Computed values

C (Fd-3m) by r²SCAN → G_iso 548 GPa, polycrystalline elastic modulus E 1171 GPa, isotropic transverse contraction ratio 0.0673, C11 1112 GPa, C12 120 GPa, C13 120 GPa [lab value: shear modulus 533 GPa (diamond, polycrystal, 298 K), Young's modulus 1000 GPa (diamond, type IIa), Poisson's ratio 0.07 (diamond, 298 K), C11 1076 GPa (diamond, single crystal, 298 K, adiabatic), C12 125 GPa (diamond, single crystal, 298 K, adiabatic)]
BaPdBi2 (No. 65) by r2SCAN+rVV10 → spectral position of the reflectivity minimum 390 nm, R at the reflectance dip 35 %
YCu2Au4Al (R-3m) by r²SCAN → volume-normalized absorption cross section of a small nanosphere in water (400–700 nm) 22 μm²/μm³, volume-normalized absorption cross section of a small nanosphere in water (700–1350 nm) 2.9 μm²/μm³
La4Ga2Sn5 (No. 10) by r2SCAN+rVV10 → calculated density 6.87 g/cc, signed distance to the hull of all other phases (positive above) 9 meV atom⁻¹, crystal binding energy relative to isolated atoms 4.48 eV atom⁻¹, D(EF) 0.29 per eV per atom